Computed values

| compound | theory | remark | result |
|---|---|---|---|
| PdAl$_{2}$ with gold occupying 1 out of 7 palladium sites and antimony occupying 4 out of 14 aluminum sites | r2SCAN | it fails the test of stability | relative volume of formation 0.735 %; formation enthalpy ΔH$_{f}$ -0.511 eV/atom; E$_{hull}$ (compound itself excluded from the hull) 0.15 eV/atom |
| Ag$_{3}$Sn with copper occupying 4 out of 18 silver sites and bismuth occupying 1 out of 6 tin sites | r2SCAN | it fails the test of stability | relative volume of formation -5.99 %; formation enthalpy ΔH$_{f}$ 0.0456 eV/atom; E$_{hull}$ (compound itself excluded from the hull) 0.065 eV/atom |
| PtAl with Zn on 2 of 12 Al sites | r2SCAN | - | relative volume of formation -6.09 %; formation enthalpy ΔH$_{f}$ -1.008 eV/atom; E$_{hull}$ (compound itself excluded from the hull) 0.022 eV/atom |
| Ni$_{3}$Sn$_{4}$ with 3 of 9 Ni atoms replaced by Pd | r2SCAN | - | relative volume of formation -10.3 %; formation enthalpy ΔH$_{f}$ -0.334 eV/atom; E$_{hull}$ (compound itself excluded from the hull) 0.0019 eV/atom |
| Co$_{2}$Al$_{9}$ intermetallic | r2SCAN | - | relative volume of formation -1.75 %; formation enthalpy ΔH$_{f}$ -307 kJ/mol; E$_{hull}$ (compound itself excluded from the hull) -25 kJ/mol |
| Ni2In with Cu on 5 of 16 Ni sites and Sn on 2 of 8 In sites | r2SCAN | - | relative volume of formation -14.2 %; formation enthalpy ΔH$_{f}$ -0.0703 eV/atom; E$_{hull}$ (compound itself excluded from the hull) 0.096 eV/atom |
| Ag$_{3}$Sn with 1 of 6 Sn atoms replaced by Al | r2SCAN | - | relative volume of formation -4.66 %; formation enthalpy ΔH$_{f}$ -0.0120 eV/atom; E$_{hull}$ (compound itself excluded from the hull) 0.0010 eV/atom |
| Cu$_{10}$Sn$_{3}$ with 2 of 6 Sn atoms replaced by Al | r2SCAN | - | relative volume of formation -6.41 %; formation enthalpy ΔH$_{f}$ -0.0523 eV/atom; E$_{hull}$ (compound itself excluded from the hull) 0.0258 eV/atom |